monoclinic TlMnNpS4 [P2_1/m] was studied in r2SCAN meta-GGA, where its resistivity × MFP, worst axis equals 661 ×10⁻¹⁶ Ω m² and its transport spin polarization Pt equals 100 %.
Within r2SCAN meta-GGA, SmNiGa2 [Cmmm] is found to have a resistivity × MFP, worst axis of 45.8 ×10⁻¹⁶ Ω m².
Within r2SCAN meta-GGA, rhombohedral Mg4CuAu2 [R-3m] is found to have a resistivity × MFP, worst axis of 18.6 ×10⁻¹⁶ Ω m².
Within r2SCAN meta-GGA, HfZrCSe [P-3m1] is found to have a resistivity × MFP, worst axis of 55.5 ×10⁻¹⁶ Ω m².
Within r2SCAN meta-GGA, tetragonal NiZnGa4 [I4/mcm] is found to have a resistivity × MFP, worst axis of 14.9 ×10⁻¹⁶ Ω m².
Within r2SCAN meta-GGA, tetragonal Ni6IrPt [P4/mmm] is found to have a resistivity × MFP, worst axis of 7.35 ×10⁻¹⁶ Ω m² and a transport spin polarization Pt of 39 %.
monoclinic MgPd2ZnGa [P2_1/m] was studied in r2SCAN meta-GGA, where its resistivity × MFP, worst axis equals 17.0 ×10⁻¹⁶ Ω m².
Within r2SCAN meta-GGA, tetragonal Ti8ON4 [P-4m2] is found to have a resistivity × MFP, worst axis of 18.2 ×10⁻¹⁶ Ω m².
Within r2SCAN meta-GGA, hexagonal Mn4ZnInC2 [P-6m2] is found to have a resistivity × MFP, worst axis of 29.7 ×10⁻¹⁶ Ω m².
orthorhombic BaCu2Ga2Al [Cmcm] was studied in r2SCAN meta-GGA, where its resistivity × MFP, worst axis equals 55.9 ×10⁻¹⁶ Ω m².
Within r²SCAN+rVV10, tetragonal Y5Te4S [I4/mmm] is found to have a resistivity × MFP, worst axis of 265 ×10⁻¹⁶ Ω m².
orthorhombic MnAlGe [Pnma] was studied in r2SCAN meta-GGA, where its resistivity × MFP, worst axis equals 29.2 ×10⁻¹⁶ Ω m².
Cu2HfGe [Cmcm] was studied in r2SCAN meta-GGA, where its resistivity × MFP, worst axis equals 25.6 ×10⁻¹⁶ Ω m².
rhombohedral YScS2 [R-3m] was studied in r2SCAN meta-GGA, where its resistivity × MFP, worst axis equals 10.5 ×10⁻¹⁶ Ω m².
Within r2SCAN meta-GGA, tetragonal Mg2Rh4InSn [P4/mmm] is found to have a resistivity × MFP, worst axis of 23.3 ×10⁻¹⁶ Ω m².
tetragonal Ta3Ge [P4_2/n] was studied in r2SCAN meta-GGA, where its resistivity × MFP, worst axis equals 40.7 ×10⁻¹⁶ Ω m².